Calculated properties

| Compound | Symmetry | Theory | Result |
|---|---|---|---|
| Nb2GeB2 | R-3m | r2SCAN | unit-cell volume (hexagonal axes) 187.8 Å³; number of formula units Z 3 |
| Sr3CaSn2O8 | #6 | r2SCAN | volume of the unit cell 201.2 Å³; number of atoms in the cell 14 |
| Bi4Sb4S6Te5Se | #6 | MACE-MPA-0+D3(BJ) (machine-learned potential) | cell volume V (20 atoms) 564.6 Å³ |
| CF4 | #36 | HSE06+D3 | unit cell volume (20 atoms) 276.5 Å³ |